First-principles data

r2SCAN meta-GGA run on ZrPd2Ag (Pmmn) finished: unscreened free-carrier plasma energy ħω_p = 4.65 eV, smallest principal value of unscreened ħω_p = 3.61 eV, lowest volume plasmon energy Ep = 9.33 eV, solar energy absorption of an opaque layer = 46 %, luminous transmittance T_lum for a 10 nm thin film = 22 %, width of the photon-energy range with hyperbolic dispersion = 0.00 eV
r2SCAN meta-GGA run on LaSc2Ag (P4mm) finished: unscreened free-carrier plasma energy ħω_p = 2.89 eV, smallest principal value of unscreened ħω_p = 1.70 eV, lowest volume plasmon energy Ep = 11.39 eV, negative of the ratio of the real to the imaginary part of the permittivity at 633 nm = 0.37, solar energy absorption of an opaque layer = 38 %, luminous transmittance T_lum for a 10 nm thin film = 29 %